First-principles data

Calculations on LaY2Ga3N6 (C2) with HSE06 yield a cell volume V of 339.4 Å³, a number of atoms in the cell of 24 and a volume per atom of 14.14 Å³.
Calculations on orthorhombic copper germanate with revPBE+D3 yield a cell volume V (Z = 2) of 121.3 Å³.
With r²SCAN+rVV10, we obtain for Mg4ZnS5 (I4/m) a cell volume V of 344.0 Å³, a number of formula units Z of 2 and a volume per atom of 17.20 Å³.
With PBEsol, we obtain for AgCuO4 (Amm2) a cell volume V of 125.3 Å³, a number of atoms in the cell of 12 and a volume per atom of 10.44 Å³.
With PBE+D3(BJ), we obtain for zinc-blende GaP (F-43m) a cell volume V (8 atoms) of 165.3 Å³.
With PBE0, we obtain for Cs2LiAlCl6 (Fm-3m) a cell volume V (40 atoms) of 1040 Å³.
Calculations on Nb3Ir (Pm-3n) with HSE06 yield a cell volume V (8 atoms) of 134.9 Å³ and a volume per atom of 16.86 Å³.
Calculations on MgCd3Zn2S6 (Cm) with r2SCAN yield a cell volume V of 550.1 Å³ and a number of atoms in the cell of 24.
Calculations on AgY (Pm-3m) with PBEsol yield a cell volume V of 46.00 Å³ and a number of atoms in the cell of 2.
Calculations on LaY3Ni14 (R3m) with PBEsol yield a cell volume V (hexagonal axes) of 741.8 Å³, a number of atoms in the cell of 54 and a volume per atom of 13.74 Å³.
With HSE06, we obtain for LaCo2Ga2 (P4/nmm) a cell volume V (10 atoms) of 169.4 Å³.
With SevenNet-0 (machine-learned potential), we obtain for Fe2Co2Al3Si (P4/mmm) a cell volume V (Z = 1) of 90.94 Å³ and a volume per atom of 11.37 Å³.